Simulation summary

According to r²SCAN+rVV10, lanthanum chromium triantimonide (LaCrSb₃) (space group Pbcm, orthorhombic) has an absolute value of the spin moment μS at the Cr site (SOC included) of 3.18 μ_B.